AlTi4N3 [P6_3/mmc]
functional: AM05
unit cell volume (16 atoms): 176.3 Å³

NbVO5 [Cm]
functional: r2SCAN
unit cell volume: 170.9 Å³
number of atoms in the cell: 14

LiScAuIn [F-43m]
functional: LDA
unit cell volume (Z = 4): 272.0 Å³

NaAu4In4 [I422]
functional: r2SCAN
unit cell volume: 463.0 Å³
number of atoms in the cell: 18

SrZnCdGeSi [C2]
functional: PBEsol
unit cell volume (10 atoms): 209.0 Å³
volume per atom: 20.90 Å³

SrBi2O6 [P-31m]
functional: LAK
unit cell volume (9 atoms): 146.6 Å³
volume per atom: 16.29 Å³

D019 Fe3Ge [P6_3/mmc]
functional: r2SCAN
unit cell volume: 97.97 Å³
number of formula units Z: 2
volume per atom: 12.25 Å³

B2 ScZn
functional: r2SCAN
unit cell volume: 36.94 Å³
number of atoms in the cell: 2

monoclinic aluminum molybdate
functional: BLYP
unit cell volume (Z = 8): 2214 Å³

La5YAu4Ag2 [I4mm]
functional: HSE06
unit cell volume (24 atoms): 644.2 Å³

ordered Si0.5Ge0.5 [P-3m1]
functional: GFN1-xTB (tight binding)
unit cell volume: 92.19 Å³
number of atoms in the cell: 4

CsRbPdBr5Cl [Imm2]
functional: PET-OMAD-S+D3(BJ) (machine-learned potential)
unit cell volume (Z = 2): 510.6 Å³
volume per atom: 28.37 Å³